Computed values

GGA-PBEsol gives VWMoPd (space group P4mm) (P4mm order with 29% unlike pairs) a N(E) within ~0.4 eV of EF of 0.701 states/eV per atom and an energy relative to the I4mm ordering of -16.19 meV per atom.
GGA-PBEsol gives a phosphorus-for-sulfur substitution (PS) (site 1 of 3) in ordered In3Se1.5S2.5 (space group R3m, No. 160) (1-in-10 replacement) a N(E) within ~0.4 eV of EF of 0.183 states/eV per atom.
mBEEF predicts that Al4Pt2W (space group R-3m, No. 166) has a N(E) within ~0.4 eV of EF of 0.592 states/eV per atom.
GGA-PBEsol predicts that the neutral carbon vacancy (VC) (site 3 of 7) in C7Hf4NZr4 (space group Cm, No. 8) (cell size N_atoms = 48) has a N(E) within ~0.4 eV of EF of 0.204 states/eV per atom.